DFT results

Ca2Mn3As2O2 (I-4m2) by PBEsol+U+SOC (remark: another spin order may be lower) → magnetic moment per formula unit 4.76 μB
K2Cu2PtS4 (C2/m) by DFT-r2SCAN → net moment 0.00 μB/formula unit
Mn2CoAlC (P4/mmm) by DFT-r2SCAN → net magnetic moment 7.19 μB/formula unit
NbI4F (I4/m) by r2SCAN+rVV10 → net magnetic moment 0.00 μB/formula unit
RhIr7BeHgAl6 (P4/nmm) by DFT-r2SCAN → total spin moment 0.00 μB per formula unit
AgIn2AsSe2 (I-4m2) by r2SCAN+rVV10 → total magnetic moment 0.00 μB/formula unit
Pt3Ga2 (R-3) by DFT-PBEsol → total spin moment per formula unit 0.00 μB
Fe2PtNi9 (Cmmm) by DFT-PBEsol (remark: another spin order may be lower) → total spin moment 11.35 μB/formula unit
dolomite CaMg(CO3)2 by PBE0 → magnetic moment per formula unit 0.00 μB
CsRb2MoCl6 (Pmmn) by r2SCAN+U+rVV10 → net moment per formula unit 0.00 μB
ZrNi4Sb (F-43m) by DFT-r2SCAN → net moment 1.10 μB/formula unit
CdMn3Te4 (P-3m1) by RPBE (remark: not the ground state) → magnetic moment 13.18 μB per formula unit
Cu2BrCl (P4/nmm) by r2SCAN+rVV10 → magnetic moment 0.00 μB per formula unit
KNaS (Fddd) by HSEsol → net magnetic moment 0.00 μB per formula unit
Hf2Zn3 (Cmcm) by DFT-r2SCAN → magnetic moment per formula unit 0.00 μB
K2LaNbO5 (P4/nmm) by DFT-r2SCAN → total magnetic moment 0.00 μB per formula unit